Simulation summary

Calculations on Mn2TaAl [Fm-3m, cubic] (double counting: fixed, bands: r2scan, kelvin: 600) with r²SCAN+DMFT at 600 K with a fixed double counting, paramagnetic yield a DMFT-calculated electronic gap of the paramagnet of 0.0 eV, a largest screened local moment along one axis from paramagnetic DMFT of 0.72 μB and a maximum DMFT instantaneous local moment √⟨m_z²⟩ of 1.96 μB. Calculations on MnFe4Ga [P-1, triclinic] with r²SCAN+DMFT at 600 K with a fixed double counting, paramagnetic yield a DMFT-calculated electronic gap of the paramagnet of 0.0 eV, a maximum DMFT instantaneous local moment √⟨m_z²⟩ of 3.09 μB and a largest screened local moment along one axis from paramagnetic DMFT of 2.62 μB. Calculations on NiPd3S [R-3c, rhombohedral] (u: 6.6, double counting: fixed, bands: pbesol, kelvin: 600) with PBEsol+DMFT at 600 K with U = 6.6 eV and a fixed double counting, paramagnetic yield a DMFT-calculated electronic gap of the paramagnet of 0.0 eV, a DMFT mass enhancement 1/Z of 1.64, a Sommerfeld parameter γ per f.u. in dynamical mean-field theory (DMFT) of 18.8 mJ/(mol K²), a largest screened local moment along one axis from paramagnetic DMFT of 0.40 μB and a maximum DMFT instantaneous local moment √⟨m_z²⟩ of 1.04 μB. With PBEsol+DMFT at 600 K with a fixed double counting, paramagnetic, we obtain for Ca3Pd7B2 [R-3m] a DMFT-calculated electronic gap of the paramagnet of 0.0 eV, a DMFT mass enhancement 1/Z of 1.01, a Sommerfeld parameter γ per f.u. in dynamical mean-field theory (DMFT) of 4.8 mJ/(mol K²), a maximum DMFT instantaneous local moment √⟨m_z²⟩ of 0.70 μB and a largest screened local moment along one axis from paramagnetic DMFT of 0.02 μB. Calculations on Mn2VGe [Fm-3m] with PBEsol+DMFT at 600 K with a fixed double counting, paramagnetic yield a DMFT-calculated electronic gap of the paramagnet of 0.0 eV, a DMFT mass enhancement 1/Z of 2.22, a Sommerfeld parameter γ per f.u. in dynamical mean-field theory (DMFT) of 25.7 mJ/(mol K²), a maximum DMFT instantaneous local moment √⟨m_z²⟩ of 2.32 μB and a long-lived local magnetic moment (DMFT) of 1.06 μB.